With r²SCAN+D3(BJ), we obtain for Bi1 In2 S2 Sb1 (Cm) (uniaxial strain ∥ [010]: -3%, transverse dimensions constant) a lowest Γ-point phonon frequency excluding acoustic modes (imaginary reported as negative) of 44.17 cm^-1. With GGA-PBEsol, we obtain for Ga1 Ir2 Zr1 (I4/mmm) (same cell size and shape as TiIr2Ga) a lowest Γ-point phonon frequency excluding acoustic modes (imaginary reported as negative) of 152.2 cm^-1, an e-ph resistivity at 300 K (I ∥ ab) of 31.73 uOhm cm, a c-axis electron-phonon resistivity at 300 K of 3.569 uOhm cm, a λ_e-ph of 0.213 and an average distance an electron travels between collisions at 300 K of 18.45 nm. Calculations on Ge5 La1 (Immm) ((100) in-plane biaxial strain of +2.25%, no out-of-plane cell relaxation) with GGA-PBEsol yield a lowest Γ-point phonon frequency excluding acoustic modes (imaginary reported as negative) of 73.75 cm^-1. With EAM (force field), we obtain for Ag1 Cu1 Zr2 (P4mm) a lowest Γ-point phonon frequency excluding acoustic modes (imaginary reported as negative) of 112.6 cm^-1. With r²SCAN, we obtain for SnSi3 (P3m1) (on the lattice of GeSi3) a lowest Γ-point phonon frequency excluding acoustic modes (imaginary reported as negative) of 33.62 cm^-1. With HSE06+D3(BJ), we obtain for Ca6 F6 O2 S1 (P-31m) a lowest Γ-point phonon frequency excluding acoustic modes (imaginary reported as negative) of 81.52 cm^-1. With PET-OMAD-S (machine-learned potential), we obtain for Cd2 S3 Se3 Zn4 (P3m1) (+0.5% (10-10) biaxial strain) a lowest Γ-point phonon frequency excluding acoustic modes (imaginary reported as negative) of 28.15 cm^-1. With GGA-PBEsol, we obtain for Cu1 Ir2 Y2 (Immm) a lowest Γ-point phonon frequency excluding acoustic modes (imaginary reported as negative) of 92.99 cm^-1, a λ_e-ph of 0.464 and an average distance an electron travels between collisions at 300 K of 5.032 nm. With DFT-LDA, we obtain for Ca2 O3 Zn1 (Immm) (same cell size and shape as Sr2ZnO3) a lowest Γ-point phonon frequency excluding acoustic modes (imaginary reported as negative) of -162.3 cm^-1. Calculations on delta-AuSn (P63/mmc) with HSE yield a lowest Γ-point phonon frequency excluding acoustic modes (imaginary reported as negative) of 50.16 cm^-1. With PET-MAD-S 1.6 (machine-learned potential), we obtain for F4 Li1 Rh1 (Cmmm) (uniaxial strain ε = -1.2% along [010]) a lowest Γ-point phonon frequency excluding acoustic modes (imaginary reported as negative) of 38.04 cm^-1. With PET-MAD-S 1.6 (machine-learned potential), we obtain for Al2 As1 B3 P4 (R3m) a lowest Γ-point phonon frequency excluding acoustic modes (imaginary reported as negative) of 87.20 cm^-1.